First-principles data

We ran DFT (r2SCAN) on Zr$_6$SnBi$_2$ in P$\bar{6}$2m, No. 189 and found that its cell volume is 213.4 Å³ and its number of formula units Z is 1.

We ran r²SCAN+rVV10 on KNi$_2$F$_5$ in C2/m, No. 12 and found that its unit cell volume (16 atoms) is 196.5 Å³.

When C$_8$H$_{14}$I$_2$N$_2$ in Cmce, No. 64 is calculated with r²SCAN+rVV10, the unit-cell volume is 1171 Å³ and the number of formula units Z is 4.

We ran DFT (r2SCAN) on Mg$_2$SeS in Pmc2$_1$, No. 26 and found that its volume of the conventional unit cell is 194.6 Å³ and its number of atoms in the cell is 8.

When Ca$_4$GeTe$_3$Se$_2$ in P1, No. 1 is calculated with DFT-PBEsol, the conventional cell volume (10 atoms) is 283.8 Å³.

When BaSnS in P4/nmm is calculated with r²SCAN+rVV10, the unit cell volume is 195.1 Å³ and the number of formula units Z is 2.

We ran vdW-DF2 on Mg2Pt4Ag2B in I4/mmm and found that its conventional cell volume (18 atoms) is 305.8 Å³ and its volume per atom is 16.99 Å³.

When WAu$_5$ in P2/m, No. 10 is calculated with optB88-vdW, the unit cell volume is 107.0 Å³ and the number of formula units Z is 1.

When NbIrSi in P-62m is calculated with MACE-MPA-0 (machine-learned potential), the volume of the unit cell (Z = 3) is 132.5 Å³.

We ran DFT (r2SCAN) on GdPdAl in Pnma, No. 62 and found that its volume of the conventional unit cell (12 atoms) is 241.8 Å³ and its volume per atom is 20.15 Å³.

We ran DFT-PBEsol on Mn$_2$C in Pnnm, No. 58 and found that its unit cell volume is 55.97 Å³ and its number of formula units Z is 2.

When CaMgMo$_2$O$_8$ in I$\bar{4}$m2, No. 119 is calculated with DFT (r2SCAN), the unit-cell volume (24 atoms) is 329.0 Å³.

When Mg$_4$Sn$_{11}$Te$_{16}$ in P4/mmm, No. 123 is calculated with r²SCAN+rVV10, the unit cell volume (31 atoms) is 951.1 Å³ and the volume per atom is 30.68 Å³.

We ran PET-MAD-S 1.6+D3(BJ) (machine-learned potential) on Sc$_2$InGaN$_4$ in Cmmm, No. 65 and found that its unit cell volume is 177.8 Å³, its number of formula units Z is 2 and its volume per atom is 11.11 Å³.

When W3Pd2Si4 in C2/m is calculated with DFT-PBEsol, the volume of the conventional unit cell (18 atoms) is 254.3 Å³ and the volume per atom is 14.13 Å³.

When Ni in Im-3m is calculated with DFT-PBE, the unit-cell volume (2 atoms) is 21.96 Å³.

When CsCdInP$_2$ in C2/m, No. 12 is calculated with DFT-PBEsol, the unit-cell volume (20 atoms) is 596.8 Å³.

We ran PET-OMat-S (machine-learned potential) on Pb2CuS3 in P-6 and found that its unit cell volume is 174.8 Å³ and its number of atoms in the cell is 6.

We ran DFT (r2SCAN) on CrPt$_6$Cu in P4/mmm, No. 123 and found that its unit cell volume (8 atoms) is 116.7 Å³.

When Tb$_2$CdS$_4$ in Fd$\bar{3}$m, No. 227 is calculated with DFT (r2SCAN), the volume of the unit cell (Z = 8) is 1436 Å³ and the volume per atom is 25.64 Å³.

When AgNbWAl$_9$ in Fmm2, No. 42 is calculated with hybrid DFT (HSE06), the unit cell volume (48 atoms) is 756.8 Å³.

We ran DFT (r2SCAN) on HfTi$_5$Si$_4$ in P4/m, No. 83 and found that its unit cell volume is 156.1 Å³ and its number of atoms in the cell is 10.

When V$_2$AlC in R$\bar{3}$m, No. 166 is calculated with DFT-PBEsol, the cell volume V (hexagonal axes, Z = 3) is 143.1 Å³.

We ran SevenNet-l3i5 (machine-learned potential) on Na$_2$GaAlO$_4$ in P$\bar{3}$m1, No. 164 and found that its unit cell volume is 96.55 Å³ and its number of formula units Z is 1.

We ran hybrid DFT (HSE06) on BaSb2O6 in P-31m and found that its unit-cell volume is 141.9 Å³ and its number of atoms in the cell is 9.

We ran DFT (r2SCAN) on Mg$_2$PtAu in P4/mmm, No. 123 and found that its cell volume is 65.88 Å³, its number of atoms in the cell is 4 and its volume per atom is 16.47 Å³.

When Ta$_2$C in R$\bar{3}$m, No. 166 is calculated with DFT-PBEsol, the unit cell volume (hexagonal axes) is 123.3 Å³, the number of formula units Z is 3 and the volume per atom is 13.70 Å³.

When Zr$_4$SeS$_7$ in R3m, No. 160 is calculated with GFN1-xTB (tight binding), the cell volume (hexagonal axes) is 892.8 Å³, the number of atoms in the cell is 36 and the volume per atom is 24.80 Å³.

When Rb$_2$PdH$_6$ in Fm$\bar{3}$m, No. 225 is calculated with DFT-PBEsol, the conventional cell volume is 603.6 Å³ and the number of atoms in the cell is 36.

When Na$_3$Sr$_2$NbSe$_6$ in C2/m, No. 12 is calculated with r²SCAN+rVV10, the unit cell volume is 622.1 Å³, the number of atoms in the cell is 24 and the volume per atom is 25.92 Å³.

We ran DFT (r2SCAN) on Mg$_4$SSe$_3$ in P$\bar{6}$m2, No. 187 and found that its unit cell volume is 189.9 Å³, its number of formula units Z is 1 and its volume per atom is 23.74 Å³.

When TiAl$_4$ in R$\bar{3}$m, No. 166 is calculated with EAM (force field), the unit-cell volume (hexagonal axes) is 255.1 Å³, the number of atoms in the cell is 15 and the volume per atom is 17.01 Å³.